Computed values

Task: estimate the r2SCAN+rVV10 result for CsCeCdSe3 (Cmcm) (at 300 K).
Answer: third- to second-order force ratio F3/F2 in percent at classical thermal displacements 22, four-phonon percentage of the total scattering rate of heat-carrying phonons 16 and percentage of lattice thermal conductivity from wave-like tunnelling 7